{"formula": "Pu7AsCl12", "sg": "R-3", "xc": "r2SCAN+U", "net spin moment [Bohr magnetons per atom]": 2.05}
{"formula": "rhombohedral La2CoGaO6", "sg": "R-3", "xc": "r2SCANh", "net spin moment [Bohr magnetons per atom]": 0.00}
{"formula": "monoclinic VO3", "sg": "C2/m", "xc": "r2SCAN+rVV10", "net spin moment [Bohr magnetons per atom]": 0.00}
{"formula": "Na2CrNpO6", "sg": "P21/c", "xc": "r2SCAN+U", "net spin moment [Bohr magnetons per atom]": 0.30}
{"formula": "rhombohedral YInTe2", "sg": "R-3m", "xc": "r2SCAN+rVV10", "net spin moment [Bohr magnetons per atom]": 0.00}
{"formula": "tetragonal PuIr2Si2", "sg": "P4/nmm", "xc": "PBEsol", "remark": "not the ground state", "net spin moment [Bohr magnetons per atom]": 1.00}
{"formula": "triclinic Ti8C3N4", "sg": "P1", "xc": "r2SCAN", "net spin moment [Bohr magnetons per atom]": 0.00}
{"formula": "tetragonal TiTaCo2Ir2Zn2", "sg": "P-4m2", "xc": "r2SCAN", "net spin moment [Bohr magnetons per atom]": 0.00}
{"formula": "cubic CsBa3", "sg": "Fm-3m", "xc": "r2SCAN+rVV10", "remark": "the magnetic order is undecided", "net spin moment [Bohr magnetons per atom]": 0.00}
{"formula": "tetragonal HfCrGe", "sg": "I4/mmm", "xc": "r2SCAN", "net spin moment [Bohr magnetons per atom]": 0.00}
{"formula": "La3CuO6", "sg": "P2/m", "xc": "r2SCAN", "net spin moment [Bohr magnetons per atom]": 0.00}
{"formula": "orthorhombic Sn2Sb2Se5", "sg": "Pnma", "xc": "r2SCAN", "net spin moment [Bohr magnetons per atom]": 0.00}
{"formula": "cubic RuBe3", "sg": "Pm-3m", "xc": "r2SCAN", "net spin moment [Bohr magnetons per atom]": 0.00}
{"formula": "cubic Sc3TiPd4Sb4", "sg": "P-43m", "xc": "r2SCAN", "remark": "the magnetic order is undecided", "net spin moment [Bohr magnetons per atom]": 0.08}
{"formula": "tetragonal GdYO2Cl2", "sg": "P4mm", "xc": "r2SCAN", "net spin moment [Bohr magnetons per atom]": 0.00}
{"formula": "tetragonal Li8MnCr(PO4)2P2", "sg": "P-4", "xc": "HSE06", "remark": "the magnetic order is undecided", "net spin moment [Bohr magnetons per atom]": 0.05}
{"formula": "LaY2Ni", "sg": "Pnma", "xc": "r2SCAN", "net spin moment [Bohr magnetons per atom]": 0.24}
{"formula": "monoclinic Ba8AgIn2", "sg": "C2/m", "xc": "r2SCAN", "net spin moment [Bohr magnetons per atom]": 0.00}
{"formula": "Zr4FeZn", "sg": "P4/mcc", "xc": "r2SCAN", "net spin moment [Bohr magnetons per atom]": 0.00}
{"formula": "rhombohedral Rb4Pu3ZrS8", "sg": "R-3m", "xc": "r2SCAN+rVV10", "net spin moment [Bohr magnetons per atom]": 1.00}
{"formula": "AlTi3N5", "sg": "P3m1", "xc": "r2SCAN", "net spin moment [Bohr magnetons per atom]": 0.00}
{"formula": "monoclinic MgVP2O7", "sg": "P21/c", "xc": "r2SCAN+U", "net spin moment [Bohr magnetons per atom]": 0.00}
{"formula": "monoclinic K3Ce2YSe6", "sg": "C2/m", "xc": "r2SCAN+rVV10", "net spin moment [Bohr magnetons per atom]": 0.00}
{"formula": "tetragonal CoPd4Al5", "sg": "P4/mmm", "xc": "HSE12s", "net spin moment [Bohr magnetons per atom]": 0.17}
{"formula": "trigonal GdBi4CrGe6Te15", "sg": "P3", "xc": "r2SCAN+rVV10", "remark": "the magnetic order is undecided", "net spin moment [Bohr magnetons per atom]": 0.37}
{"formula": "GdAuAl4Ge2", "sg": "R-3m", "xc": "PBEsol", "net spin moment [Bohr magnetons per atom]": 0.88}
{"formula": "Cu2TiAl", "sg": "Fm-3m", "xc": "r2SCAN", "net spin moment [Bohr magnetons per atom]": 0.00}
{"formula": "orthorhombic CrIr5", "sg": "Cmmm", "case": "(010) facet, 5.7 Å film", "xc": "PBEsol", "net spin moment [Bohr magnetons per atom]": 0.11}
{"formula": "RuAg6Pd2", "sg": "Immm", "case": "on the lattice of RuPd2Pt6", "xc": "PBEsol", "remark": "doubtful", "net spin moment [Bohr magnetons per atom]": 0.18}
{"formula": "monoclinic Lu2In3P5", "sg": "P21/c", "xc": "r2SCAN+rVV10", "net spin moment [Bohr magnetons per atom]": 0.00}
{"formula": "orthorhombic CdInCrS4", "sg": "Imma", "xc": "r2SCAN", "net spin moment [Bohr magnetons per atom]": 0.00}
{"formula": "MgZr4N5", "sg": "I4/m", "xc": "PBEsol", "net spin moment [Bohr magnetons per atom]": 0.00}